{"compound": "orthorhombic ordered Sn₀.₁₂₅Ge₀.₆₂₅Si₀.₂₅", "space_group": "Amm2, No. 38", "system": "neutral vacant germanium site (site 2 of 4), 32-atom cell, from the pure elements", "method": "MACE-MPA-0 (machine-learned potential)", "formation energy E_f [eV]": 2.04}
{"compound": "rhombohedral KRhTe₂", "space_group": "R3̄m, No. 166", "system": "neutral tellurium on the rhodium site, 28-atom cell, from the pure elements", "method": "WC", "remark": "doubtful: it includes the strain energy of another functional's geometry", "formation energy E_f [eV]": 1.73}
{"compound": "YAsS", "space_group": "Pnma", "system": "neutral As vacancy, As-rich", "method": "r²SCAN", "formation energy E_f [eV]": 1.14}
{"compound": "rhombohedral CuRh₂Sr₃", "space_group": "R3̄c, No. 167", "system": "neutral vacant strontium site, 24-atom cell, from the pure elements", "method": "r2SCAN+rVV10", "formation energy E_f [eV]": 2.31}
{"compound": "trigonal Al₃CoSc₃Sn₂", "space_group": "P31m, No. 157", "system": "neutral interstitial carbon atom, 27-atom cell, from the pure elements", "method": "PET-OMat-S (machine-learned potential)", "formation energy E_f [eV]": 0.70}
{"compound": "rhombohedral Ir₂RuY₄", "space_group": "R3̄m, No. 166", "system": "neutral yttrium on the iridium site, 28-atom cell, from the pure elements", "method": "HSE", "remark": "doubtful: it includes the strain energy of another functional's geometry", "formation energy E_f [eV]": 4.24}
{"compound": "rhombohedral Pd₄Zr₃", "space_group": "R3̄, No. 148", "system": "neutral vacant zirconium site, Zr-rich", "method": "r²SCAN", "formation energy E_f [eV]": 2.36}
{"compound": "ZnGa5O8", "space_group": "I-4m2", "system": "neutral O vacancy (next to 3 Ga and 1 Zn), 28-atom cell, from the pure elements", "method": "SevenNet-l3i5 (machine-learned potential)", "formation energy E_f [eV]": 4.26}
{"compound": "monoclinic ordered Mg₀.₁₂₅Zn₀.₈₇₅O", "space_group": "C2/m, No. 12", "system": "neutral vacant oxygen site (site 1 of 4), 48-atom cell, from the pure elements", "method": "GGA-PBEsol", "formation energy E_f [eV]": 4.69}
{"compound": "tetragonal Ag₃InLa₂Zn₄", "space_group": "P4̄m2, No. 115", "system": "neutral lanthanum on the silver site (4-fold site), 30-atom cell, from the pure elements", "method": "vdW-DF", "remark": "doubtful: it includes the strain energy of another functional's geometry", "formation energy E_f [eV]": 1.33}
{"compound": "tetragonal O₂₅Ta₉V", "space_group": "I4̄, No. 82", "system": "neutral vacant vanadium site, V-rich", "method": "r²SCAN", "formation energy E_f [eV]": 13.13}